DFT results

monoclinic SrRh<sub>2</sub>Bi<sub>2</sub> (P2<sub>1</sub>/m, #11)
functional: r²SCAN
volume of the unit cell (Z = 2): 241.9 Å³

Li2SrAsH (Cmcm)
functional: HSE
volume of the unit cell (Z = 4): 342.7 Å³
volume per atom: 17.13 Å³

hexagonal ordered Si<sub>0.5</sub>Sn<sub>0.5</sub> (P6<sub>3</sub>/mmc, #194)
functional: GFN1-xTB (tight binding)
remark: doubtful: it relaxed to a cell whose proportions differ from the given one's by over 8%
volume of the unit cell (4 atoms): 75.39 Å³
volume per atom: 18.85 Å³

hexagonal ScCuGe (P-62m, #189)
functional: r²SCAN
volume of the unit cell: 144.9 Å³
number of formula units Z: 3

tetragonal CeSc<sub>2</sub>Si<sub>2</sub>H (I4/mmm, #139)
functional: r²SCAN
volume of the unit cell: 436.8 Å³
number of formula units Z: 4

rhombohedral ordered Sn<sub>0.5</sub>Ge<sub>0.5</sub>F<sub>3</sub> (R-3, #148)
functional: r²SCAN+rVV10
volume of the unit cell (hexagonal axes): 334.6 Å³
number of atoms in the cell: 24
volume per atom: 13.94 Å³

orthorhombic Ca<sub>2</sub>Ga (Pnma, #62)
functional: r²SCAN
volume of the unit cell: 349.0 Å³
number of formula units Z: 4

Au2InAlSSe3 (P1)
functional: PET-OMAD-S (machine-learned potential)
volume of the unit cell: 192.7 Å³
number of formula units Z: 1

monoclinic Na<sub>3</sub>MnSiO<sub>4</sub>(CO<sub>3</sub>) (P2<sub>1</sub>/m, #11)
functional: r²SCAN+U
volume of the unit cell: 300.3 Å³
number of formula units Z: 2
volume per atom: 11.55 Å³

monoclinic InGa<sub>5</sub>P<sub>6</sub> (Cm, #8)
functional: GFN1-xTB (tight binding)
volume of the unit cell: 549.9 Å³
number of formula units Z: 2

hexagonal NbMoSi (P-62m, #189)
functional: HISS
volume of the unit cell: 135.2 Å³
number of atoms in the cell: 9

cubic Li<sub>3</sub>TlSe<sub>3</sub> (Pm-3m, #221)
functional: r²SCAN
volume of the unit cell (7 atoms): 171.6 Å³
volume per atom: 24.51 Å³

lead platinum oxide (PbPtO4) (P2/m, monoclinic)
functional: GGA-PBEsol
volume of the unit cell (6 atoms): 73.80 Å³
volume per atom: 12.30 Å³

rhombohedral Li<sub>2</sub>FeTi<sub>3</sub>O<sub>8</sub> (R3m, #160)
functional: r²SCAN
volume of the unit cell (hexagonal axes, Z = 3): 436.8 Å³
volume per atom: 10.40 Å³

monoclinic BeSnPAs (Cc, #9)
functional: HSE
volume of the unit cell (16 atoms): 333.7 Å³

monoclinic Tb<sub>2</sub>Ir<sub>2</sub>Ge (C2/c, #15)
functional: r²SCAN
volume of the unit cell (Z = 4): 402.0 Å³